{"compound": "Hg₂CdS₃", "space_group": "I4̄m2, tetragonal", "method": "DFT (PBEsol)", "cell volume (Z = 2) [Å³]": 301.7, "volume per atom [Å³]": 25.14}
{"compound": "Sn₂CsI₅", "space_group": "Cmmm, orthorhombic", "method": "r²SCAN+rVV10", "cell volume [Å³]": 711.8, "number of formula units Z": 2}
{"compound": "MnVMgH₆", "space_group": "F4̄3m, cubic", "method": "DFT (r2SCAN)", "cell volume [Å³]": 246.6, "number of formula units Z": 4, "volume per atom [Å³]": 6.850}
{"compound": "VLiN₂", "space_group": "I4̄2d, tetragonal", "method": "DFT (r2SCAN)", "cell volume [Å³]": 179.7, "number of formula units Z": 4}
{"compound": "Pd3In", "space_group": "Immm", "method": "hybrid DFT (HSE06)", "cell volume [Å³]": 128.2, "number of atoms in the cell": 8}
{"compound": "cubic perovskite PbSnO3", "space_group": "Pm-3m", "method": "DFT (PBEsol)", "cell volume [Å³]": 67.57, "number of atoms in the cell": 5}
{"compound": "Ni₉PtFeMn", "space_group": "Amm2, orthorhombic", "method": "DFT (PBEsol)", "cell volume (24 atoms) [Å³]": 265.3}
{"compound": "AlGaHf₂", "space_group": "Fm3̄m, cubic", "method": "hybrid DFT (HSE06)", "cell volume [Å³]": 298.9, "number of formula units Z": 4}